According to r²SCAN+D4, Cu2NbOCl4 (C2/m, No. 12) has a volume of the conventional unit cell (Z = 4) of 623.0 Å³.
According to r2SCAN, BaAl2O4 (R-3m, No. 166) has a volume of the conventional unit cell (hexagonal axes) of 644.3 Å³ and a number of formula units Z of 6.
At the PET-OMat-S (machine-learned potential) level, SrZnSi (P-6m2, No. 187) shows a volume of the conventional unit cell of 73.01 Å³ and a number of atoms in the cell of 3.
According to r²SCAN+D3(BJ), TeP2O6F2 (P-3, No. 147) has a volume of the conventional unit cell (Z = 1) of 156.1 Å³.
At the r2SCAN level, SmSbS (P4/nmm) shows a volume of the conventional unit cell of 148.9 Å³, a number of atoms in the cell of 6 and a volume per atom of 24.82 Å³.
At the r²SCAN+rVV10 level, Fe5B2 (Cmmm, No. 65) shows a volume of the conventional unit cell of 135.0 Å³ and a number of atoms in the cell of 14.
At the PBE level, LuMgNiAl3 (Cmcm, No. 63) shows a volume of the conventional unit cell (24 atoms) of 427.4 Å³.
At the r2SCAN level, CsLaTe2 (P63/mmc) shows a volume of the conventional unit cell (Z = 2) of 350.6 Å³.
At the PET-MAD-S 1.6 (machine-learned potential) level, HfRe2 (P63/mmc, No. 194) shows a volume of the conventional unit cell (12 atoms) of 203.6 Å³.
At the Stillinger-Weber (force field) level, Cd2SeTe (R3m, No. 160) shows a volume of the conventional unit cell (hexagonal axes) of 368.8 Å³ and a number of formula units Z of 3.
At the PET-OMat-S+D3(BJ) (machine-learned potential) level, WMo3S6Se2 (P3m1, No. 156) shows a volume of the conventional unit cell of 216.5 Å³, a number of formula units Z of 1 and a volume per atom of 18.04 Å³.
At the r2SCAN level, NaAg2SbO4 (P2/c) shows a volume of the conventional unit cell (16 atoms) of 213.9 Å³.
According to PBE, MnFe2Pt2Co7 (Pmm2, No. 25) has a volume of the conventional unit cell of 145.9 Å³ and a number of formula units Z of 1.
At the PBEsol level, ordered Cd0.5Zn0.5O (P3m1, No. 156) shows a volume of the conventional unit cell of 167.4 Å³ and a number of atoms in the cell of 12.
At the MACE-MPA-0 (machine-learned potential) level, NbO (P-6m2, No. 187) shows a volume of the conventional unit cell of 22.41 Å³ and a number of atoms in the cell of 2.
According to SevenNet-l3i5 (machine-learned potential), NaRhF6 (R-3, No. 148) has a volume of the conventional unit cell (hexagonal axes, Z = 3) of 373.3 Å³ and a volume per atom of 15.56 Å³.
At the r2SCAN level, Mg4AlSn (P4/mmm, No. 123) shows a volume of the conventional unit cell of 149.5 Å³, a number of formula units Z of 1 and a volume per atom of 24.92 Å³.
According to MS2, ZrCuAl5 (P4/mmm, No. 123) has a volume of the conventional unit cell of 116.2 Å³ and a number of atoms in the cell of 7.
At the PET-OMAD-S (machine-learned potential) level, TiAl2 (Cmcm, No. 63) shows a volume of the conventional unit cell of 189.7 Å³, a number of atoms in the cell of 12 and a volume per atom of 15.81 Å³.
According to r2SCAN, Li3YSb2 (P-3m1, No. 164) has a volume of the conventional unit cell of 128.0 Å³, a number of formula units Z of 1 and a volume per atom of 21.34 Å³.
At the r2SCAN level, V2Al (I4/mmm, No. 139) shows a volume of the conventional unit cell (6 atoms) of 84.72 Å³.
According to r2SCAN, Ca4TaSbN6 (C2, No. 5) has a volume of the conventional unit cell (Z = 2) of 376.4 Å³ and a volume per atom of 15.68 Å³.
At the r2SCAN level, BaLaSbO5 (Pnma, No. 62) shows a volume of the conventional unit cell (Z = 4) of 491.5 Å³.
According to ωB97X, HfOTe (P4/nmm, No. 129) has a volume of the conventional unit cell of 122.2 Å³ and a number of atoms in the cell of 6.